{"formula": "La4Re6O19", "sg": "I23", "xc": "r2SCAN+rVV10", "bulk modulus [GPa]": 137}
{"formula": "Rh3Co7", "sg": "Amm2", "xc": "r2SCAN meta-GGA", "bulk modulus [GPa]": 233}
{"formula": "Al3Ca3Ga2", "sg": "P6_3/mmc", "xc": "r2SCAN meta-GGA", "bulk modulus [GPa]": 53}
{"formula": "Bi3Ga3Zr10", "sg": "P-62m", "xc": "DFT (PBEsol)", "bulk modulus [GPa]": 114}
{"formula": "Mg4NiZn", "sg": "I4/mcm", "xc": "r2SCAN meta-GGA", "bulk modulus [GPa]": 56}
{"formula": "M-type lutetium tantalate", "sg": "C2/c", "xc": "DFT (PBEsol)", "bulk modulus [GPa]": 173}
{"formula": "B6Ru7U4", "sg": "Im-3m", "xc": "r2SCAN meta-GGA", "bulk modulus [GPa]": 221}
{"formula": "Hg5O10Re2", "sg": "P2_1/c", "xc": "r2SCAN+rVV10", "bulk modulus [GPa]": 43}
{"formula": "BCoRu2Zr", "sg": "P4/mmm", "xc": "r2SCAN meta-GGA", "bulk modulus [GPa]": 224}
{"formula": "CoSO4", "sg": "Cmcm", "xc": "r2SCAN+U", "bulk modulus [GPa]": 82}
{"formula": "CaLaAg3", "sg": "Cmcm", "xc": "r2SCAN meta-GGA", "bulk modulus [GPa]": 49}
{"formula": "lithium calcium borate", "sg": "P-1", "xc": "DFT (PBEsol)", "bulk modulus [GPa]": 79}
{"formula": "O3PY3", "sg": "C2/m", "xc": "r2SCAN meta-GGA", "bulk modulus [GPa]": 109}
{"formula": "BiSb5Y8", "sg": "I-4", "xc": "r2SCAN+rVV10", "bulk modulus [GPa]": 69}
{"formula": "BrCGd2", "sg": "P6_3/mmc", "xc": "r2SCAN meta-GGA", "bulk modulus [GPa]": 72}
{"formula": "C7H10N2O5", "sg": "P2_1", "xc": "r2SCAN+rVV10", "bulk modulus [GPa]": 24}